DFT results

formula, space group, case, method, remark, result
barium phosphide (BaP₁₀), Cmc2₁, "Si-on-P substitution, site 4a at 0 0.41 0.22", HSE06 hybrid DFT, -, E(+/0) - E_VBM 0.75 eV; donor ionization energy (+/0) 1.20 eV; acceptor ionization energy (0/-) 0.90 eV; E_CBM - E(0/-) 1.05 eV
zinc-blende GaAs, F-43m, Sn on Ga's site next to a vacancy of As, HSE06 hybrid DFT, Sn_Ga–v_As(-1) can rearrange into a lower defect; Sn_Ga–v_As can rearrange into a lower defect, acceptor ionization energy (0/-) 0.90 eV; E_CBM - E(0/-) 0.45 eV
Cu2O, Pn-3m, Na on Cu's site next to Zn on Cu's site, r2SCAN meta-GGA, -, E(+/0) - E_VBM 0.39 eV; acceptor ionization energy (0/-) 0.88 eV
monoclinic Ba₂BiSbO₆, -, Pb-on-Bi substitution, HSE06 hybrid DFT, -, E(+/-) - E_VBM 0.90 eV; E_CBM - E(+/-) 1.91 eV
Ba₈Al₁₀O₅(BO₃)₁₂, P1̄, "Al antisite on the B site, site 2i at 0.4 0.72 0.65", HSE06 hybrid DFT, -, E(0/2-) - E_VBM 5.80 eV; E_CBM - E(0/2-) 0.45 eV
Lu₂Si₂O₇, C2/m, "F-on-O substitution, site 2c at 0 0 0.5", HSE06 hybrid DFT, -, E(+/-) - E_VBM 5.14 eV; E_CBM - E(+/-) 1.40 eV
HoAsO₄, I4₁/amd, Si-on-As substitution, r²SCAN with HSE06 band edges, further charges may be stable; 4f levels left out, acceptor ionization energy (0/-) 1.83 eV; E_CBM - E(0/-) 4.24 eV
titanium palladium aluminum antimonide (Ti₂Pd₂AlSb), I4̄2d, Al vacancy, r²SCAN with HSE06 band edges, -, acceptor ionization energy (0/-) 0.79 eV; E_CBM - E(0/-) 0.07 eV
tetragonal BaO2, I4/mmm, F on O's site, r²SCAN with HSE06 band edges, further charges may be stable, acceptor ionization energy (0/-) 1.43 eV; E_CBM - E(0/-) 2.39 eV
strontium zinc oxide (Sr₂ZnO₃), Pnma, "Cl-on-O substitution, site 4c at 0.02 0.25 0.4", r²SCAN with HSE06 band edges, -, E(+/0) - E_VBM 4.27 eV; donor ionization energy (+/0) 0.03 eV
BiSbTe₃, R3m, H interstitial, DD-RSH-CAM, -, E(+/0) - E_VBM 0.50 eV; donor ionization energy (+/0) 0.00 eV
NaPbB₅O₉, P2₁/c, "F-on-O substitution, site 4e at 0.33 0.65 0.07", r²SCAN with HSE06 band edges, further charges may be stable, E(+/0) - E_VBM 4.42 eV; donor ionization energy (+/0) 1.53 eV; acceptor ionization energy (0/-) 4.75 eV; E_CBM - E(0/-) 1.19 eV
ferroelectric orthorhombic HfO₂, -, pair made of a Si-on-Hf substitution and a La-on-Hf substitution, HSE06 hybrid DFT, the host may rearrange around La_Hf–Si_Hf(+1), E(+/0) - E_VBM 0.60 eV; donor ionization energy (+/0) 5.49 eV
BaPbF6, R-3, Al on Pb's site, HSE06 hybrid DFT, further charges may be stable, acceptor ionization energy (0/-) 1.81 eV; E_CBM - E(0/-) 3.55 eV
cubic diamond (C), -, Mn interstitial, DD-RSH-CAM, -, E(+/0) - E_VBM 2.12 eV; donor ionization energy (+/0) 3.45 eV; acceptor ionization energy (0/-) 3.48 eV; E_CBM - E(0/-) 2.10 eV
cadmium zinc selenide (CdZn₄Se₅), R3m, "Al-on-Zn substitution, site 3a at 0 0 0.2", HSE06 hybrid DFT, -, E(+/0) - E_VBM 1.89 eV; donor ionization energy (+/0) 0.02 eV
mercury cadmium oxide (HgCd₂O₃), R3̄m, Tb-on-Hg substitution, r²SCAN with HSE06 band edges, further charges may be stable; 4f levels left out, E(+/0) - E_VBM 1.30 eV; donor ionization energy (+/0) 0.02 eV
copper indium gallium oxide (Cu₂InGaO₄), P3̄m1, In antisite on the Cu site, r²SCAN with HSE06 band edges, further charges may be stable, E(2+/+) - E_VBM 0.66 eV; E_CBM - E(2+/+) 1.21 eV; E(+/0) - E_VBM 1.24 eV; donor ionization energy (+/0) 0.63 eV
cubic La₂O₃, Ia3̄, C-on-O substitution, DD-RSH-CAM, -, E(-/2-) - E_VBM 4.76 eV; E_CBM - E(-/2-) 1.46 eV
anti-K2NiF4-type Ca₄Sb₂O, -, "Fe-on-Ca substitution, site 4c at 0 0.5 0", r²SCAN+rVV10 with HSE06 band edges, -, acceptor ionization energy (0/-) 1.23 eV; E_CBM - E(0/-) 0.31 eV
Rb2Bi2(SeO3)3F2, Cm, "Pb on Bi's site, site 2a at 0.71 0 0.18", HSE06 hybrid DFT, -, E(+/-) - E_VBM 1.01 eV; E_CBM - E(+/-) 3.52 eV
yttrium carbide (Y₄C₇), P2₁/c, "C vacancy, site 4e at 0.21 0.12 0.95", DD-RSH-CAM, -, E(3+/2+) - E_VBM 0.25 eV; E_CBM - E(3+/2+) 0.87 eV
cesium magnesium hydride (Cs₄Mg₃H₁₀), Cmce, "Fe-on-Mg substitution, site 4a at 0 0 0", HSE06 hybrid DFT, -, E(+/0) - E_VBM 2.30 eV; donor ionization energy (+/0) 1.97 eV; acceptor ionization energy (0/-) 3.91 eV; E_CBM - E(0/-) 0.36 eV
bismuth indium sulfide (Bi₂In₄S₉), P3̄c1, Bi vacancy, HSE06 hybrid DFT, -, E(-/3-) - E_VBM 0.98 eV; E_CBM - E(-/3-) 0.97 eV